{"compound": "NaAlI4 (sodium tetraiodoaluminate)", "space_group": "Pnma", "method": "G0W0@r²SCAN", "computed electronic energy gap E_g in the G0W0 approximation [eV]": 5.80}